Calculations on GeSi2O6 in C222 (+3% biaxial strain in the (010) plane) with rigid-ion Morse (force field) yield a strain energy Es of 14.92 meV atom⁻¹ and an average in-plane normal stress (+ tensile, − compressive) of 5.325 GPa.